First-principles data

| Formula | Space group | Theory | Result |
|---|---|---|---|
| NaRu3Si2 | P6/mmm | DFT-PBEsol | volume of the conventional unit cell (6 atoms) 95.03 Å³; volume per atom 15.84 Å³ |
| GeAs4STe6 | P-3m1 | DFT (LDA) | volume of the conventional unit cell 309.5 Å³; number of atoms in the cell 12 |
| NbTa2MoS8 | P-6m2 | DFT (LDA) | volume of the conventional unit cell 214.9 Å³; number of formula units Z 1 |
| Ag2CdGeSTe3 | Cm | DFT-HSE06 | volume of the conventional unit cell (Z = 2) 477.0 Å³; volume per atom 29.81 Å³ |
| Sn5Cu3O8 | P4mm | rev-vdW-DF2 | volume of the conventional unit cell (16 atoms) 264.3 Å³ |
| Hf3NbZn8 | P3m1 | DFT-r2SCAN | volume of the conventional unit cell 189.2 Å³; number of formula units Z 1 |
| K3As2Te4 | C2/c | r2SCAN+rVV10 | volume of the conventional unit cell 1405 Å³; number of formula units Z 4 |
| Sr4Pt2AuZn | P-6m2 | PET-OMat-S (machine-learned potential) | volume of the conventional unit cell 279.6 Å³; number of atoms in the cell 8 |